Simulation summary

Compound; Space group; Method; Result
Cs2 I6 O18 Sn1; R-3, no. 148; r2SCAN; "highest phonon frequency 839 cm-1; highest longitudinal phonon frequency at gamma 838 cm-1; mean phonon frequency 323 cm-1; Debye temperature of the mean phonon frequency 619 K; widest phonon gap 209 cm-1; zero point energy 60.0 meV/atom"
Ag1 Au1 P3; C2/m, no. 12; r2SCAN; "highest phonon frequency 483 cm-1; mean phonon frequency 225 cm-1; Debye temperature of the mean phonon frequency 432 K; widest phonon gap 16 cm-1; zero point energy 41.9 meV/atom; isochoric specific heat at 298 K 0.275 J/(g K)"
Mg2 Ni1 O6 W1; R3, no. 146; r2SCAN+U; "highest phonon frequency 828 cm-1; highest longitudinal phonon frequency at gamma 827 cm-1; mean phonon frequency 384 cm-1; Debye temperature of the mean phonon frequency 737 K; widest phonon gap 59 cm-1; zero point energy 71.5 meV/atom"
TiAl3-type Pd3In; I4/mmm; r2SCAN; "highest phonon frequency 203 cm-1; mean phonon frequency 129 cm-1; Debye temperature of the mean phonon frequency 247 K; widest phonon gap 0 cm-1; zero point energy 24.0 meV/atom; isochoric specific heat at 298 K 0.222 J/(g K)"
SCl2 (sulfur dichloride); P212121, no. 19; r2SCAN+rVV10; "highest phonon frequency 514 cm-1; highest longitudinal phonon frequency at gamma 514 cm-1; mean phonon frequency 189 cm-1; Debye temperature of the mean phonon frequency 362 K; widest phonon gap 202 cm-1; zero point energy 35.1 meV/atom"
CaCl2·2H2O; Pbcn, no. 60; r2SCAN+rVV10; "highest phonon frequency 3660 cm-1; highest longitudinal phonon frequency at gamma 3660 cm-1; mean phonon frequency 855 cm-1; Debye temperature of the mean phonon frequency 1640 K; widest phonon gap 1882 cm-1; zero point energy 159.0 meV/atom"
Cu1 Mg1 O2; I41/amd, no. 141; r2SCAN; "highest phonon frequency 623 cm-1; highest longitudinal phonon frequency at gamma 623 cm-1; mean phonon frequency 341 cm-1; Debye temperature of the mean phonon frequency 654 K; widest phonon gap 0 cm-1; zero point energy 63.4 meV/atom"
Na2Pd3O4; Immm; r2SCAN; "highest phonon frequency 607 cm-1; highest longitudinal phonon frequency at gamma 607 cm-1; mean phonon frequency 314 cm-1; Debye temperature of the mean phonon frequency 602 K; widest phonon gap 11 cm-1; zero point energy 58.3 meV/atom"
La6MoO12; R-3; r2SCAN; "highest phonon frequency 725 cm-1; mean phonon frequency 284 cm-1; Debye temperature of the mean phonon frequency 545 K; widest phonon gap 86 cm-1; zero point energy 52.8 meV/atom; isochoric specific heat at 298 K 0.353 J/(g K)"
In2 S2 Te2 Zn1; P1, no. 1; r2SCAN+rVV10; "highest phonon frequency 327 cm-1; highest longitudinal phonon frequency at gamma 327 cm-1; mean phonon frequency 154 cm-1; Debye temperature of the mean phonon frequency 295 K; widest phonon gap 42 cm-1; zero point energy 28.6 meV/atom"
Ag1 Cu2 P1 S4; Pmn21, no. 31; r2SCAN; "highest phonon frequency 520 cm-1; highest longitudinal phonon frequency at gamma 515 cm-1; mean phonon frequency 218 cm-1; Debye temperature of the mean phonon frequency 419 K; widest phonon gap 88 cm-1; zero point energy 40.6 meV/atom"
Ce(HCO2)3 (cerium formate); R3m, no. 160; r2SCAN+U; "highest phonon frequency 3030 cm-1; mean phonon frequency 820 cm-1; Debye temperature of the mean phonon frequency 1572 K; widest phonon gap 1332 cm-1; zero point energy 152.4 meV/atom; isochoric specific heat at 298 K 0.644 J/(g K)"